DFT results

formula	symmetry	method	result
rhombohedral Li1 S4 Sc1 Zn2	R3m	DFT-r2SCAN	total spin moment per formula unit 0.00 μB
monoclinic F3 Sb1	P2_1/m	r2SCAN+D3	net moment 0.00 μB/formula unit